Calculated properties

Crystal  Symmetry  System  Theory  Change of the net moment by a vacancy [μB]
Sr₃LaAl₂Ta₂O₁₂  P4̄m2, No. 115  neutral oxygen monovacancy  r²SCAN  -0.23
V₃As₂O₉  P4bm, No. 100  neutral arsenic monovacancy  r²SCAN+U  1
Ni2Si  Pnma  neutral Ni vacancy  r²SCAN  0.00
Cr₃AlC₂  P6₃/mmc, No. 194  neutral aluminum monovacancy  r²SCAN  0.30
Pd₂GaO₆  P4₂/mnm, No. 136  neutral oxygen monovacancy  r²SCAN  0.14
Ti₄Ge₂N₃  R3̄m, No. 166  neutral germanium monovacancy  r²SCAN  0.00
CeIn₄Al₃(BO₃)₈  R3̄, No. 148  neutral oxygen monovacancy  HSE06  0.00
alpha-GeSe  Pnma  neutral Se vacancy  r²SCAN+rVV10  0.00
ε-dititanium nitride  P4₂/mnm, No. 136  neutral nitrogen monovacancy  r²SCAN  0.00
Ba₄SiTe₂  I4̄2d, No. 122  neutral tellurium monovacancy  r²SCAN  0.00